According to r2SCAN+rVV10 with HSE06 band edges, Se substituting for S in niobium trisulfide-I (2i site at (0.38, 0.38, 0.19), under the growth conditions most favorable for the defect) (remark: further charges may be stable) has a defect formation energy ΔH_D,q (q = 0, E_F = E_V) of 0.19 eV, a defect formation energy ΔH_D,q (q = -1, E_F = E_V) of 1.70 eV and a defect formation energy ΔH_D,q (q = -2, E_F = E_V) of 2.71 eV.
According to r2SCAN with HSE06 band edges, antisite In on the Zn sublattice in zinc indium gallium oxide (Zn3InGaO6) in R3m, rhombohedral (3a site (0, 0, 0.52), most favorable growth conditions for the defect) (remark: further charges may be stable) has a defect formation energy ΔH_D,q (q = +1, E_F = E_V) of -2.38 eV.
At the r2SCAN+rVV10 with HSE06 band edges level, H at an interstitial site in SbAsSe3 in Pnma, orthorhombic (Δμ at the growth limit of lowest defect ΔH_f) shows a defect formation energy ΔH_D,q (q = +1, E_F = E_V) of 0.73 eV and a defect formation energy ΔH_D,q (q = -1, E_F = E_V) of 2.34 eV.
According to r2SCAN with HSE06 band edges, an O interstitial in strontium calcium oxide (SrCaO2) in I4_1/amd, tetragonal (Δμ at the growth limit of lowest defect ΔH_f) has a defect formation energy ΔH_D,q (q = 0, E_F = E_V) of 1.68 eV, a defect formation energy ΔH_D,q (q = -1, E_F = E_V) of 4.94 eV and a defect formation energy ΔH_D,q (q = -2, E_F = E_V) of 7.94 eV.
According to r2SCAN with HSE06 band edges, vanadium substituting for Li in cesium lithium titanium oxide (Cs3LiTi7O16) in P1, triclinic (Δμ at the growth limit of lowest defect ΔH_f) (remark: further charges may be stable) has a defect formation energy ΔH_D,q (q = +4, E_F = E_V) of -12.65 eV, a defect formation energy ΔH_D,q (q = +3, E_F = E_V) of -10.53 eV, a defect formation energy ΔH_D,q (q = +2, E_F = E_V) of -7.95 eV and a defect formation energy ΔH_D,q (q = +1, E_F = E_V) of -4.27 eV.
According to r2SCAN with HSE06 band edges, Sn substituting for Bi in lisiguangite (BiCuPtS3) (Δμ at the growth limit of lowest defect ΔH_f) has a defect formation energy ΔH_D,q (q = 0, E_F = E_V) of 0.93 eV and a defect formation energy ΔH_D,q (q = -1, E_F = E_V) of 1.02 eV.
At the r2SCAN with HSE06 band edges level, a missing Zr atom in calcium hafnium zirconium oxide (Ca2HfZrO6) in P2_1/c, monoclinic (Δμ at the growth limit of lowest defect ΔH_f) shows a defect formation energy ΔH_D,q (q = -3, E_F = E_V) of 12.32 eV and a defect formation energy ΔH_D,q (q = -4, E_F = E_V) of 14.20 eV.
At the r2SCAN+rVV10 with HSE06 band edges level, antisite S on the In sublattice in InAsS3 in Cmc2_1, orthorhombic (Δμ at the growth limit of lowest defect ΔH_f) (remark: further charges may be stable) shows a defect formation energy ΔH_D,q (q = +1, E_F = E_V) of 0.34 eV and a defect formation energy ΔH_D,q (q = 0, E_F = E_V) of 1.83 eV.
According to r2SCAN+rVV10 with HSE06 band edges, H at an interstitial site in Ag2GeTe2S in Cmc2_1, orthorhombic (Δμ at the growth limit of lowest defect ΔH_f) has a defect formation energy ΔH_D,q (q = +1, E_F = E_V) of 1.16 eV, a defect formation energy ΔH_D,q (q = 0, E_F = E_V) of 1.59 eV and a defect formation energy ΔH_D,q (q = -1, E_F = E_V) of 1.69 eV.
At the r2SCAN with HSE06 band edges level, Te substituting for Sb in lapieite (CuNiSbS3) (Δμ at the growth limit of lowest defect ΔH_f) shows a defect formation energy ΔH_D,q (q = +1, E_F = E_V) of 0.24 eV and a defect formation energy ΔH_D,q (q = 0, E_F = E_V) of 1.47 eV.
At the r2SCAN with HSE06 band edges level, N vacancy in Ca3Ga2N4 in C2/c (site 8f at 0.12 0.33 0.02, in the growth that favours it most) (remark: further charges may be stable) shows a defect formation energy ΔH_D,q (q = -3, E_F = E_V) of 11.04 eV.
At the r2SCAN with HSE06 band edges level, Li on Zn's site in alpha-ZnP2O6 in C2/c (in the growth that favours it most) (remark: further charges may be stable) shows a defect formation energy ΔH_D,q (q = 0, E_F = E_V) of 1.38 eV and a defect formation energy ΔH_D,q (q = -1, E_F = E_V) of 3.07 eV.
According to r2SCAN with HSE06 band edges, Li substituting for Sr in strontium lanthanum gallium oxide (Sr2LaGaO5) in Fmmm, orthorhombic (8g position, fractional coordinates 0.17, 0, 0, growth environment where the defect forms most readily) has a defect formation energy ΔH_D,q (q = +1, E_F = E_V) of 1.10 eV, a defect formation energy ΔH_D,q (q = 0, E_F = E_V) of 1.45 eV and a defect formation energy ΔH_D,q (q = -1, E_F = E_V) of 2.31 eV.
At the r2SCAN with HSE06 band edges level, antisite Ag on the Sn sublattice in silver beryllium tin sulfide (Ag2BeSnS4) in I-4, tetragonal (Δμ at the growth limit of lowest defect ΔH_f) shows a defect formation energy ΔH_D,q (q = -2, E_F = E_V) of 4.32 eV and a defect formation energy ΔH_D,q (q = -3, E_F = E_V) of 6.42 eV.
According to r2SCAN with HSE06 band edges, Cl on O's site in CeSiO4 in I41/amd (in the growth that favours it most) (remark: further charges may be stable) has a defect formation energy ΔH_D,q (q = +1, E_F = E_V) of -0.45 eV and a defect formation energy ΔH_D,q (q = 0, E_F = E_V) of 2.06 eV.
According to r2SCAN with HSE06 band edges, a missing Zn atom in magnesium zinc oxide (MgZn3O4) in Pmn2_1, orthorhombic (2a site (0, 0.83, 0.5), most favorable growth conditions for the defect) has a defect formation energy ΔH_D,q (q = +2, E_F = E_V) of 3.92 eV, a defect formation energy ΔH_D,q (q = -1, E_F = E_V) of 5.49 eV and a defect formation energy ΔH_D,q (q = -2, E_F = E_V) of 7.39 eV.
At the r2SCAN with HSE06 band edges level, Ti at an interstitial site in B-tantalum pentoxide (Δμ at the growth limit of lowest defect ΔH_f) shows a defect formation energy ΔH_D,q (q = +4, E_F = E_V) of -13.70 eV, a defect formation energy ΔH_D,q (q = +3, E_F = E_V) of -10.26 eV, a defect formation energy ΔH_D,q (q = +2, E_F = E_V) of -6.51 eV, a defect formation energy ΔH_D,q (q = +1, E_F = E_V) of -2.52 eV, a defect formation energy ΔH_D,q (q = 0, E_F = E_V) of 1.67 eV and a defect formation energy ΔH_D,q (q = -1, E_F = E_V) of 6.41 eV.
According to r2SCAN with HSE06 band edges, N substituting for S in CuGaTeS in Cc, monoclinic (Δμ at the growth limit of lowest defect ΔH_f) has a defect formation energy ΔH_D,q (q = 0, E_F = E_V) of 2.44 eV and a defect formation energy ΔH_D,q (q = -1, E_F = E_V) of 2.48 eV.
According to r2SCAN with HSE06 band edges, F substituting for S in CoSbS (cobalt antimony sulfide) in Pbca, orthorhombic (Δμ at the growth limit of lowest defect ΔH_f) has a defect formation energy ΔH_D,q (q = +1, E_F = E_V) of 1.59 eV and a defect formation energy ΔH_D,q (q = -1, E_F = E_V) of 3.19 eV.
According to r2SCAN with HSE06 band edges, Ga vacancy in Zr2Pt2GaBi in I-42d (in the growth that favours it most) (remark: further charges may be stable) has a defect formation energy ΔH_D,q (q = 0, E_F = E_V) of 3.17 eV, a defect formation energy ΔH_D,q (q = -1, E_F = E_V) of 3.89 eV, a defect formation energy ΔH_D,q (q = -2, E_F = E_V) of 4.70 eV and a defect formation energy ΔH_D,q (q = -3, E_F = E_V) of 5.66 eV.
According to r2SCAN with HSE06 band edges, a missing Sb atom in Al8SbAs7 in F-43m, cubic (Δμ at the growth limit of lowest defect ΔH_f) (remark: further charges may be stable) has a defect formation energy ΔH_D,q (q = -3, E_F = E_V) of 7.95 eV.
According to r2SCAN with HSE06 band edges, a missing O atom in B-type yttrium oxide (4i site at (0.03, 0, 0.66), under the growth conditions most favorable for the defect) (remark: further charges may be stable) has a defect formation energy ΔH_D,q (q = +2, E_F = E_V) of -7.44 eV, a defect formation energy ΔH_D,q (q = +1, E_F = E_V) of -3.75 eV, a defect formation energy ΔH_D,q (q = 0, E_F = E_V) of 0.62 eV, a defect formation energy ΔH_D,q (q = -1, E_F = E_V) of 5.74 eV and a defect formation energy ΔH_D,q (q = -2, E_F = E_V) of 11.16 eV.
According to r2SCAN with HSE06 band edges, a Na interstitial in cubic antiperovskite Na3OCl (Δμ at the growth limit of lowest defect ΔH_f) has a defect formation energy ΔH_D,q (q = +1, E_F = E_V) of -2.06 eV and a defect formation energy ΔH_D,q (q = 0, E_F = E_V) of 1.50 eV.
At the r2SCAN with HSE06 band edges level, Si substituting for Al in ZnAlPSe in R3m, rhombohedral (Δμ at the growth limit of lowest defect ΔH_f) shows a defect formation energy ΔH_D,q (q = +1, E_F = E_V) of -0.90 eV and a defect formation energy ΔH_D,q (q = -1, E_F = E_V) of 4.16 eV.